Calculated properties

Compound, Symmetry, Functional, Remark, Total magnetic moment per formula unit [μB]
CrVO₅P, C2/c, r²SCAN+U, -, 0.00
GaAl₂Fe₉, P3̄m1, HSE03, another spin order may be lower, 25.20
Ir₇Mn₅B₃, P2/m, PBE, -, 0.00
TiV3Al2C2, P3m1, r²SCAN, -, 0.00
Cr₃Fe₂O₁₂, R3̄, r²SCAN+U+rVV10, -, 0.00
In₂ZnRbP₃, P4₂/mmc, r²SCAN, -, 0.00
V₇Fe₈O₂₄, R3, r²SCAN+U, -, 29.00
TaHS, P3̄m1, PBEsol, -, 0.00
IrPTe, P213, r²SCAN+D4, -, 0.00
Al₄BaSe₇, Pc, r²SCANh, -, 0.00
perovskite SrHfS3, Pnma, r²SCAN+rVV10, -, 0.00
NbTaSi, Fmmm, r²SCAN, -, 0.00
rocksalt manganese monoxide, Fm3̄m, r²SCAN, -, 0.00
C14 Laves phase Fe₂Nb, P6₃/mmc, RPBE, -, 2.71
In₂NaKTe₄, I422, r²SCAN, -, 0.00
Al₇Se₁₀, R32, HSE06, -, 0.00
struvite-type TlMgAsO₄·6H₂O, -, r²SCAN+rVV10, -, 0.00
CrO (chromium monoxide), P4₂/mmc, PBEsol, not the ground state, 3.11
TiSn2, Fddd, r²SCAN, -, 0.00
SnCuO₂, Imma, LDA, not the ground state, 0.00
MnPd4In5, P4/mmm, r²SCAN, another spin order may be lower, 3.58
ScIr2C2, P-3m1, r²SCAN, -, 0.00
CrPdFe3Ni, R3m, AM05, another spin order may be lower, 9.66
GaCo₂Ru, Fm3̄m, r²SCAN+SOC, -, 4.85